Calculated properties

Crystal  Symmetry  Method  Result
La3N11Si6  P4bm  DFT-r2SCAN  hole Frohlich coupling 2.34; hole polaron binding 163 meV; hole polaron mass 2.5 m_e; mean longitudinal polar phonon 67 meV
BaN4Ta2  Cc  DFT-r2SCAN  hole Frohlich coupling 3.81; hole polaron binding 201 meV; hole polaron mass 9.5 m_e; mean longitudinal polar phonon 50 meV
Se6SnSr5  C2/m  r²SCAN+rVV10 and r²SCAN  hole Frohlich coupling 4.89; hole polaron binding 108 meV; mean longitudinal polar phonon 20 meV
BaDy2O5Pd  P4/mbm  DFT-r2SCAN  hole Frohlich coupling 4.46; hole polaron binding 239 meV; mean longitudinal polar phonon 50 meV
BiClO3Se  P2_12_12_1  DFT-r2SCAN  hole Frohlich coupling 10.0; mean longitudinal polar phonon 38 meV
AlGa2Te3  C2/m  r²SCAN+rVV10 and r²SCAN  hole Frohlich coupling 0.480; hole polaron binding 12 meV; hole polaron mass 0.56 m_e; mean longitudinal polar phonon 25 meV
Ca2ZnMoO6  P21/c  DFT-r2SCAN  hole Frohlich coupling 2.77; hole polaron binding 205 meV; mean longitudinal polar phonon 71 meV
Ba2Zn3As2O2  I4/mmm  DFT-r2SCAN  hole Frohlich coupling 1.18; hole polaron binding 36 meV; hole polaron mass 0.53 m_e; mean longitudinal polar phonon 31 meV